Computed values

At the phonons alone in PBEsol, at 300 K level, TiVC$_2$ in R$\bar{3}$m, No. 166 shows a mean free path of electrons at 300 K of 5.1 nm.